DFT results

As measured, unstrained K (Im-3m) has an electron–phonon coupling constant of 0.13 (recommended thermodynamic lambda). PBEsol gives body-centered cubic K (-0.8% (110) biaxial strain) a λep of 0.121 and an electronic mean free path ℓ at room temperature of 39.26 nm.